Simulation summary

Compound  Symmetry  Theory  Remark  Compression modulus [GPa]
Sn2 Te1  #11  r²SCAN+rVV10  -  29
Mg1 N1 Zr3  #63  r2SCAN  -  105
LiNbO2 (lithium niobite)  #187  r2SCAN  -  163
Al1 Pd4  #198  r2SCAN  -  177
Au1 Cu1 Se3  #15  r2SCAN  -  18
As1 Ni1 Zn1  #129  LDA  -  132
BaTiTeO6  P-31c  r2SCAN  -  97
Ag3 Rh4 Ti1  #123  PET-OMAD-S (machine-learned potential)  -  187
InVF4  C2/c  r²SCAN+U  -  34
Al2Si2SO5  Cm  PBEsol  -  135
Ag2 Be1 Ge1 Te4  #82  r²SCAN+rVV10  -  51
Nb2MoB6  P6/mmm  r2SCAN  -  292
Ag1 S7 Sn1 Y3  #173  r2SCAN  -  58
V3 Zn1  #223  PBEsol  -  182
Pb2CdTeO6  C2/c  r2SCAN  -  113
Cr1 Ir1 P2 Sr1  #119  r2SCAN  -  89
Al4 Fe1 Y1  #51  r2SCAN  -  93
I6 Te1 Tl2  #14  r²SCAN+rVV10  -  16
C2H8CdCl2N4S2  #31  r²SCAN+rVV10  -  19
SrCa3Rh2Ag2N2  Fmmm  r2SCAN  -  78
H6 Ru1 Yb2  #225  r2SCAN  -  70
Mn5Ga3Ge2  Cmcm  r2SCAN  -  62
Ca1 O6 Se1 V1  #163  r2SCAN  -  120
Cu6 In1 Sb1  #187  PET-OMat-S (machine-learned potential)  -  97
Hf1 Sc1 Ti4  #174  PBEsol  -  103
Cl6 Fr2 In1 K1  #225  PET-MAD-S 1.6 (machine-learned potential)  -  22
Bi1 Ca1 O3  #148  r2SCAN  -  101
N6 Sb4 Se1  #58  PBEsol  doubtful: it relaxed to a cell whose proportions differ from the given one's by over 8%  23
Ta2FePd  P4/mmm  r2SCAN  -  208
Al3 Au2 Hf1 Ir1 Ti2  #38  r2SCAN  -  155
LaZn2Ga2  I4/mmm  r2SCAN  -  78
rock-salt holmium monoselenide  -  r2SCAN  -  91